Mg<sub>2</sub>In<sub>2</sub>Te<sub>5</sub> (space group P-3m1) by r2SCAN+rVV10 => unit-cell volume (Z = 1) 290.5 Å³
YNiMn<sub>2</sub>O<sub>6</sub> (space group Pc) by r2SCAN => unit-cell volume (20 atoms) 203.6 Å³